| Crystal | Symmetry | Case | Functional | Remark | Result |
|---|---|---|---|---|---|
| copper zinc tin sulfide | I-4, #82 | Zn(2p3/2) photoemission peak | HSE06 hybrid DFT | - | binding energy below the valence band edge 1018.70 eV |
| Ag2LaBa | P4/mmm, #123 | - | r2SCAN meta-GGA | - | barium 5d density of states at the Fermi energy per eV per barium atom 1.33; lanthanum 5d density of states at the Fermi energy per eV per lanthanum atom 1.43; lanthanum 4f density of states at the Fermi energy per eV per lanthanum atom 0.19; silver 4d density of states at the Fermi energy per eV per silver atom 0.066 |
| SiTe2 | P21/c | holes | HSE06 + SOC | - | S (300 K, doping 1e+18 cm⁻³) 396 uV/K; S (300 K, doping 1e+19 cm⁻³) 210 uV/K; S (300 K, doping 1e+20 cm⁻³) 88 uV/K; S (300 K, doping 1e+21 cm⁻³) 54 uV/K |
| Li22Cu4O13 | C2/m | - | r2SCAN meta-GGA | - | density 3.01 g/cm³; decomposition energy (negative if stable) 33 meV atom⁻¹ |
| AlZr4N2 | Cmcm, #63 | - | r2SCAN meta-GGA | - | particle elongation (Gibbs–Wulff construction) 1.07; ECS flatness 1.02; dominant facet family's share of the equilibrium crystal shape (ECS) area 34 %; area-weighted mean surface energy from the Wulff construction 1.889 J/m2; E_f of a 5 nm nanoparticle -1.048 eV per atom; ECS sphericity 0.94 |
| CaScPd2Ga2 | P-3m1 | - | r2SCAN meta-GGA | - | plasma frequency ωp 4.80 eV; root-mean-square Fermi velocity 5.43 ×10⁵ m/s; figure of merit ρ0λ 12.2 ×10⁻¹⁶ Ω m²; plasma frequency along the direction where it is lowest 3.77 eV; ωp,max 5.24 eV; product of bulk resistivity and mean free path (ρ0λ) along the optimal axis 10.6 ×10⁻¹⁶ Ω m² |
| praseodymium(III) hydride | C2/m, #12 | - | DFT (PBEsol) | - | formation enthalpy -0.58 eV per atom |
| AuNbTiHf | P4mm, #99 | - | r2SCAN meta-GGA | - | ρph(300 K) in the ab plane 25.79 μΩ cm; phonon-limited resistivity along the c axis at room temperature 39.06 μΩ cm; electron-phonon interaction constant lambda 0.650; mean free path of electrons at room temperature 3.191 nm |
| AgBi2Se3F | P21/m | - | r2SCAN meta-GGA | - | energy above the convex hull 56 meV atom⁻¹; cohesive energy of the solid 3.00 eV per atom; density 7.51 g/cm³; formation energy with SOC -0.636 eV per atom |
| Ga4GeSb2Se | I-42m | (102) surface | r2SCAN meta-GGA | - | surface energy γ 0.58 J/m2 |
| a-Er2Si2O7 on top of 4H-SiC | - | - | r2SCAN with hybrid band edges | a learned potential made the glass; this method failed a lab check: barrier for electrons; 4f levels left out | conduction band step from 4H-SiC to Er2Si2O7 1.76 eV |
| Ca3Ga4Si2 | C2/m | - | r2SCAN meta-GGA | - | color coordinate L* 74; a* value 1; b* (CIELAB color) -3; chroma C* 3 |